First-principles data

Crystal  Symmetry  Case  Functional  Remark  Result  experimental value
Al2SbP  P-4m2  -  r2SCAN and r2SCAN+rVV10  -  ordinary refractive index 2.969; refractive index for polarisation parallel to the c-axis 3.016  -
InAl3N4  P3m1  -  PBEsol on HSE06 bands+SOC  -  spherically averaged electron mobility μ_n (300 K) 500.3 cm²/Vs; μ_e,ab (300 K) 513.2 cm²/Vs; electron mobility parallel to c at 300 K 474.5 cm²/Vs; electron mobility (strain-plane average, 300 K) 513.2 cm²/Vs; 300 K electron mobility, perpendicular to the plane of strain 474.5 cm²/Vs; isotropically averaged hole mobility (T = 300 K) 24.82 cm²/Vs  -
YGa2Sb  P4/mmm  Bi_Sb defect, 1 of 8 replaced  DFT-HSE06  -  density of states within about 0.4 eV of the Fermi energy 0.304 states/eV per atom  -
C16H6AuCuF10N2  P1  -  r2SCAN+rVV10  -  V_zz(Cu) -10.9 ×10²¹ V/m²; electric field gradient asymmetry η at the copper nucleus 0.56; magnitude of the Cu quadrupole coupling constant 58.0 MHz; highest-frequency Cu NQR line 30.4 MHz  -
Y2Rh  C2/m  -  DFT-r2SCAN  -  plasma frequency ω_p 2.89 eV; RMS Fermi velocity 3.05 ×10⁵ m/s; figure of merit ρ_0λ 19.5 ×10⁻¹⁶ Ω m²; ω_p,min 2.34 eV; maximum plasma energy ħω_p 3.14 eV; ρλ product along the best axis 16.8 ×10⁻¹⁶ Ω m²  -
Ti2TaZn2  I4/mmm  -  DFT-r2SCAN  -  mean atomic spin moment of titanium including its induced spin density 0.60 μ_B  -
Zr2TiO6  P42/mnm  at 300 K  DFT-r2SCAN  -  percentage ratio of third-order to harmonic forces under classical thermal sampling 14; four-phonon percentage of the total scattering rate of heat-carrying phonons 18; coherences' conductivity κ_C as a percentage of total lattice thermal conductivity 19  -
GeSi9  I-4  -  DFT-HSE06  -  net spin moment 0.00 Bohr magnetons per atom  -
MnGe5Cl12  C2/m  -  r2SCAN+U+rVV10  -  distance to the convex hull 78 meV/atom; D_calc 3.12 g cm⁻³  -
ilmenite-type ZnSiO3  -  +1.2% [0001] uniaxial strain  DFT-PBEsol  -  calculated band gap E_g 3.76 eV  -
NaTeBr4  Cccm  -  r2SCAN+rVV10  -  plasma frequency ω_p 4.30 eV; RMS Fermi velocity 12.7 ×10⁵ m/s; figure of merit ρ_0λ 33.9 ×10⁻¹⁶ Ω m²; ω_p,min 0.17 eV; maximum plasma energy ħω_p 5.38 eV; ρλ product along the best axis 21.6 ×10⁻¹⁶ Ω m²  -
C17H11MnN5S2  C2/c  -  r2SCAN+rVV10  -  V_zz(Mn) 3.97 ×10²¹ V/m²; electric field gradient asymmetry η at the manganese nucleus 0.34; magnitude of the Mn quadrupole coupling constant 31.7 MHz; highest-frequency Mn NQR line 9.30 MHz; V_zz(S) 19.9 ×10²¹ V/m²; electric field gradient asymmetry η at the sulfur nucleus 0.04  -
HfTi2PtN  P4/mmm  -  DFT-r2SCAN  -  density of states at the Fermi level with spin-orbit coupling 0.54 per eV per atom; cohesive energy including spin-orbit coupling 6.37 eV per atom  -
Hf3Cu4Si4  Immm  -  DFT-r2SCAN  -  real permittivity ε′ at 633 nm 4.9; imaginary dielectric function ε_2(633 nm) 20  -
Cs2NiPu3O12  R-3m  -  DFT-r2SCAN  -  μ_0M 0.23 T  -
Co5Cu  P2/m  under biaxial strain of +1.5% in the (010) plane  DFT-PBEsol  doubtful  strain energy 5.931 meV/atom  -
C4H2CsN3O4  P21/c  -  r2SCAN+rVV10  -  V_zz(Cs) -9.01 ×10²¹ V/m²; electric field gradient asymmetry η at the cesium nucleus 0.50; magnitude of the Cs quadrupole coupling constant 0.747 MHz; highest-frequency Cs NQR line 0.156 MHz  -
Ce2Br2Cl3  C2/m  -  r2SCAN+U shifted to the HSE06 gap  -  calculated absorption onset energy minus bandgap 0.05 eV; energy at which direct absorption first reaches 10 per micrometre 1.15 eV; absorption coefficient at 589 nm from direct transitions 4.1 per μm; ideal PCE at 0.5 μm absorber thickness (direct transitions only) 26.1 %  -
Ba2PdO4  I4/mmm  -  DFT-r2SCAN  -  avg. Bader vol. (Ba) 23.0 Å^3; avg. Bader vol. (Pd) 10.8 Å^3; avg. Bader vol. (O) 13.1 Å^3  -
Cu6Sn5  C2/c  -  DFT-r2SCAN  -  density of states at the Fermi level with spin-orbit coupling 0.31 per eV per atom  -
Mn4Ni15Pd  P4/mmm  -  DFT-r2SCAN  -  net spin moment 1.26 Bohr magnetons per atom  -
Y2Pd6P  Fm-3m  -  DFT-r2SCAN  elastically unstable  elastic stiffness C11 195 GPa; elastic stiffness C12 113 GPa; elastic stiffness C44 -8.2 GPa  -
Na2ErYTe4  P2/m  -  r2SCAN+rVV10  -  density-of-states mass of conduction electrons 1.1 m0; effective DOS N_c (T = 300 K) 2.9e+19 cm⁻³; CB1–CB2 separation 0.01 eV; effective mass of a hole (m*_h) 0.53 m0; density-of-states mass m_d* for holes 1.0 m0; valence band effective density of states N_v at 300 K 2.7e+19 cm⁻³  -
KYGeSe4  P21  -  r2SCAN+rVV10  -  hole effective mass along the b axis 0.30 m0; m_h at 6° to [100] 3.2 m0; m_h* (6° from c*) 7.4 m0  -
CaCu2O2  I41/amd  -  DFT-r2SCAN  -  percent a-axis strain at 1% volumetric strain 0.54; percentage lattice strain Δc/c at 1% volume dilatation -0.08  -
I4/mmm NbPd3(101) on R-3c GaF3(01-12)  -  -  r2SCAN+rVV10  -  shortest interatomic distance across the interface 2.14 angstrom; interface dipole Δ -3.62 eV  -
MgTa3N4(10-10)  P-3m1  -  DFT-r2SCAN  -  electron work function 3.55 eV  -
RbAg2PS4  I-42m  -  DFT-HSE06  -  calculated smallest direct band-gap energy E_g,dir 2.76 eV; bandgap calculated with spin–orbit coupling (SOC) 2.27 eV  -
BiGaSe3  Ama2  conduction electrons  r2SCAN+SOC  -  S at carrier concentration 1e+18 cm⁻³ and T = 300 K -389 μV/K; S at carrier concentration 1e+19 cm⁻³ and T = 300 K -205 μV/K; S at carrier concentration 1e+20 cm⁻³ and T = 300 K -100 μV/K; S at carrier concentration 1e+21 cm⁻³ and T = 300 K -36 μV/K  -
LaScGa  P4/nmm  -  DFT-r2SCAN  metallic, and in good metals electrons carry most of the heat  B/G 2.49; longitudinal elastic wave velocity (v_l) 3.97 km/s; transverse wave speed c_T 2.03 km/s; mean sound speed 2.28 km/s; Debye temperature 226 K; minimum lattice thermal conductivity 0.50 W/(m K)  -
Ag2Zn2AlGaTe6  P1  -  DFT-HSE06  -  a 7.624 angstrom; lattice parameter b 7.625 angstrom; c-axis length 7.685 angstrom; D_calc 5.523 g cm⁻³; mean distance to the closest neighbouring atom 2.646 angstrom; d_min(Al–first shell) 2.576 angstrom  -
GeS2  Fdd2  Sn_Ge defect (site 1 of 2), 1 of 12 replaced  DFT-HSE06  -  calculated largest spacing between adjacent energy levels near the Fermi level 3.538 eV; calculated energy of the lowest unoccupied state relative to the highest occupied state 3.538 eV  undoped GeS2 (amorphous): optical gap 3.15 eV